First-principles data

| Compound | Space group | Method | Result |
|---|---|---|---|
| wurtzite-derived Mg₂SbN₃ | Cmc2₁, No. 36 | r2SCAN | centre wavenumber of the strongest Raman band 741 1/cm; area percentage of the strongest Raman peak 30; Raman scattering efficiency of the most intense mode 400 ×10⁻⁹ per cm per sr; Raman efficiency summed over all modes 1300 ×10⁻⁹ per cm per sr; average electronic dielectric constant 4.99 |
| InGaO₃ | R3̄, No. 148 | r2SCAN | centre wavenumber of the strongest Raman band 660 1/cm; area percentage of the strongest Raman peak 29; Raman scattering efficiency of the most intense mode 47 ×10⁻⁹ per cm per sr; Raman efficiency summed over all modes 160 ×10⁻⁹ per cm per sr; average electronic dielectric constant 4.28 |
| Li2O2 | P-6m2 | r2SCAN | centre wavenumber of the strongest Raman band 840 1/cm; area percentage of the strongest Raman peak 95; Raman scattering efficiency of the most intense mode 800 ×10⁻⁹ per cm per sr; Raman efficiency summed over all modes 840 ×10⁻⁹ per cm per sr; average electronic dielectric constant 2.74 |
| NiAs-type IrSn | - | r2SCAN | centre wavenumber of the strongest Raman band 160 1/cm |
| Ba₃B₆O₁₁F₂ | P2₁, No. 4 | r2SCAN | centre wavenumber of the strongest Raman band 297 1/cm; area percentage of the strongest Raman peak 7; Raman scattering efficiency of the most intense mode 4.0 ×10⁻⁹ per cm per sr; Raman efficiency summed over all modes 59 ×10⁻⁹ per cm per sr; average electronic dielectric constant 2.75 |
| NiAs-type ScTe | P63/mmc | r2SCAN+rVV10 | centre wavenumber of the strongest Raman band 122 1/cm |
| TeSe₄ | Cc, No. 9 | r2SCAN+rVV10 and r2SCAN | centre wavenumber of the strongest Raman band 123 1/cm; area percentage of the strongest Raman peak 20; Raman scattering efficiency of the most intense mode 53000 ×10⁻⁹ per cm per sr; Raman efficiency summed over all modes 270000 ×10⁻⁹ per cm per sr; average electronic dielectric constant 10.86 |
| LaScO₂S | P4mm, No. 99 | r2SCAN | centre wavenumber of the strongest Raman band 490 1/cm; area percentage of the strongest Raman peak 26; Raman scattering efficiency of the most intense mode 220 ×10⁻⁹ per cm per sr; Raman efficiency summed over all modes 850 ×10⁻⁹ per cm per sr; average electronic dielectric constant 4.67 |
| Na5Sm4Si4O16F | I-4 | r2SCAN | centre wavenumber of the strongest Raman band 843 1/cm; area percentage of the strongest Raman peak 21; Raman scattering efficiency of the most intense mode 28 ×10⁻⁹ per cm per sr; Raman efficiency summed over all modes 130 ×10⁻⁹ per cm per sr; average electronic dielectric constant 2.99 |
| TmAgTe₂ | P4̄2₁m, No. 113 | r2SCAN+rVV10 and r2SCAN | centre wavenumber of the strongest Raman band 130 1/cm; area percentage of the strongest Raman peak 36; Raman scattering efficiency of the most intense mode 1600 ×10⁻⁹ per cm per sr; Raman efficiency summed over all modes 4600 ×10⁻⁹ per cm per sr; average electronic dielectric constant 9.86 |
| Sc3InS6 | R3 | r2SCAN | centre wavenumber of the strongest Raman band 324 1/cm; area percentage of the strongest Raman peak 16; Raman scattering efficiency of the most intense mode 600 ×10⁻⁹ per cm per sr; Raman efficiency summed over all modes 3900 ×10⁻⁹ per cm per sr; average electronic dielectric constant 7.56 |